Simulation summary

PdBiF6 (#225) by DFT-r2SCAN → ħω_p (intraband, unscreened) 1.94 eV, lowest plasmon energy ħω_pl 1.57 eV, above-plasmon transparency window width 0.60 eV, solar absorptance α_s (opaque) 70 %, T_lum (film thickness 10 nm) 87 %, average imaginary part of the interband relative permittivity (800–2500 nm) 4.7
ordered TiMnFeGe0.5Si0.5 (#115) by DFT-r2SCAN → ħω_p (intraband, unscreened) 2.91 eV, smallest principal Drude plasma energy ħω_p 2.72 eV, lowest plasmon energy ħω_pl 18.83 eV, solar absorptance α_s (opaque) 48 %, T_lum (film thickness 10 nm) 21 %, width of the hyperbolic region 0.00 eV